Computed values

Within GGA-PBE, rhombohedral Au$_{3}$K$_{3}$Sb$_{2}$ (space group #166) is found to have a volume of the unit cell (hexagonal axes) of 753.2 Å³ and a number of atoms in the cell of 24. Within PET-OMat-S (machine-learned potential), orthorhombic AlMn$_{3}$Mo$_{2}$ (space group #65) is found to have a unit-cell volume of 155.0 Å³, a number of formula units Z of 2 and a volume per atom of 12.92 Å³. orthorhombic Al$_{4}$Ca$_{2}$Pd$_{5}$Pt (space group #65) was studied in DFT-LDA, where its volume of the unit cell (24 atoms) equals 408.3 Å³. Within r2SCAN meta-GGA, rhombohedral ordered MgMnS$_{1.5}$Se$_{0.5}$ (space group #160) (remark: not the ground state) is found to have a volume of the conventional unit cell (hexagonal axes) of 558.9 Å³ and a number of atoms in the cell of 24. Within r2SCAN meta-GGA, tetragonal C$_{2}$Mn$_{2}$Sr (space group #139) is found to have a cell volume of 134.9 Å³ and a number of atoms in the cell of 10. Within r2SCAN meta-GGA, triclinic Pd$_{15}$Se$_{32}$Tc (space group #2) is found to have a cell volume of 997.4 Å³, a number of atoms in the cell of 48 and a volume per atom of 20.78 Å³. Within BLYP, AlC$_{3}$Nb$_{4}$ MAX phase is found to have a unit-cell volume (Z = 2) of 215.8 Å³. trigonal Be$_{2}$S$_{3}$SeZn$_{2}$ (space group #156) was studied in GGA-PBEsol, where its unit cell volume equals 139.3 Å³ and its number of formula units Z equals 1. wurtzite BP (space group #186) was studied in GGA-PBE, where its conventional cell volume (4 atoms) equals 46.93 Å³. orthorhombic MgPbSe$_{2}$ (space group #59) was studied in rev-vdW-DF2, where its unit cell volume equals 231.6 Å³ and its number of formula units Z equals 2. Within HSE06 hybrid DFT, trigonal Ge$_{4}$O$_{9}$Ra (space group #150) is found to have a unit cell volume of 572.9 Å³, a number of formula units Z of 3 and a volume per atom of 13.64 Å³. monoclinic Cl$_{3}$HRa (space group #14) was studied in r2SCAN+rVV10, where its cell volume V equals 545.0 Å³ and its number of formula units Z equals 4. Within PET-OMAD-S+D3(BJ) (machine-learned potential), zinc-blende SZn is found to have a unit cell volume of 149.4 Å³, a number of formula units Z of 4 and a volume per atom of 18.68 Å³. Within r2SCAN+rVV10, orthorhombic Cd$_{3}$STe$_{2}$ (space group #36) is found to have a unit-cell volume of 745.4 Å³ and a number of atoms in the cell of 24. Fe2Pd3Zn (space group P4/mmm) was studied in r2SCAN meta-GGA, where its unit cell volume equals 82.78 Å³, its number of atoms in the cell equals 6 and its volume per atom equals 13.80 Å³. trigonal CuF$_{6}$NaTi (space group #149) was studied in r2SCAN meta-GGA, where its volume of the unit cell equals 108.4 Å³ and its number of atoms in the cell equals 9.